Calculations on Sc on Si's site next to vanadium (V, which isn't a vacancy) on Si's site in 4H-SiC in P63mc with DFT-r2SCAN yield a transition level above valence band (+1/0) of -0.19 eV, a transition level above valence band (0/-1) of 1.51 eV and a transition level above valence band (-1/-2) of 2.47 eV.